DFT results

Formula; Space group; Functional; Remark; Result; experiment
Sc6Sn2Ge; P-62m; r2SCAN meta-GGA; -; "molecular-field ordering temperature 1080 K; Θ_CW 1070 K; bandwidth of spin-wave excitations 938 meV"; -
KLiMnO2; C2/m; r2SCAN meta-GGA; -; "molecular-field ordering temperature 798 K; Θ_CW -782 K; bandwidth of spin-wave excitations 84 meV; speed of the fastest magnons 29 km/s"; -
spinel MnCr2S4; Fd-3m; r2SCAN meta-GGA; -; "molecular-field ordering temperature 147 K; Θ_CW 37 K"; Curie-Weiss temperature = -27 K (spinel, Curie-Weiss fit above about 350 K)
CuZnP2O7; P-1; r²SCAN+U; -; "molecular-field ordering temperature 23 K; Θ_CW -23 K; bandwidth of spin-wave excitations 12 meV; speed of the fastest magnons 8.5 km/s; velocity of the slowest spin waves 0.07 km/s"; -
SrVO3; P2_1/m; r²SCAN+U; -; "molecular-field ordering temperature 87 K; Θ_CW 87 K; bandwidth of spin-wave excitations 70 meV; spin-wave stiffness 13 meV Å²; exchange stiffness A 0.07 pJ/m"; -
V6FePt; Amm2; r2SCAN meta-GGA; -; "molecular-field ordering temperature 843 K; bandwidth of spin-wave excitations 481 meV"; -
Ti3Fe4Si4; Immm; r2SCAN meta-GGA; With all its spins parallel, the crystal lies 8.9 meV per spin above this order in r2SCAN, which is far less than in the model. So its spins don't follow the model, and none of these values can be relied on; molecular-field ordering temperature 891 K; -
Sc2PdAl3; P63/mmc; r2SCAN meta-GGA; -; "molecular-field ordering temperature 254 K; Θ_CW 254 K; bandwidth of spin-wave excitations 463 meV"; -